Computed values

With r2SCAN meta-GGA, we obtain for BiSc2MoO8 in Cmmm a computed energy gap including spin-orbit interaction of 0.00 eV.

Calculations on cubic aluminum phosphide (110)/palmierite-type barium orthovanadate (011̄5) with r²SCAN+rVV10 yield a work of separation per unit area of 1.17 J/m², a closest atomic contact across the interface of 1.83 Å and an interface dipole potential of 1.93 eV.

Calculations on Rb₂CdSiTe₄ in I4̄2m with r²SCAN+rVV10 yield an in-plane (ab) hole effective mass of 0.88 m_0 and a m_h* (∥ c) of 1.0 m_0.

Calculations on Na at an interstitial site (Naᵢ) in amorphous SrTiO₃ with HSE06 hybrid DFT (remark: this method failed its lab check; a learned potential made the glass; the carrier often lies away from the defect) yield a standard deviation of the (+1/0) charge transition level above the VBM across sites of 0.17 eV.

With r²SCAN+rVV10, we obtain for Ag16Sn7IrTe8S16 in Fmm2 a computed bandgap energy of 0.06 eV.

With r2SCAN meta-GGA, we obtain for RhPd₂Zn₅ in I4/mmm a DOS at the Fermi level of 0.23 per eV per atom.

Calculations on a (112̄0) slab of SrAg₂SeTe in P3m1 (6.8-Å-thick slab) with r2SCAN meta-GGA yield a computed bandgap energy of 1.51 eV.

With r²SCAN+rVV10, we obtain for BaSn3S6 in P21/m an ω_max of 342 cm-1, an average phonon frequency of 174 cm-1, a Debye temp. (from avg. phonon frequency) of 335 K, a largest phonon band gap of 0 cm-1, a vibrational zero-point energy of 32.5 meV per atom and a gravimetric heat capacity at constant volume (298 K) of 0.339 J/g·K.